DFT results

crystal, space group, functional, reflection dip wavelength λ_dip [nm], reflectance at the dip minimum [%]
tetragonal SrIr4In8, "I4/mmm, #139", r2SCAN, 440, 35
cubic MgCuAgAu, "F-43m, #216", r2SCAN, 450, 45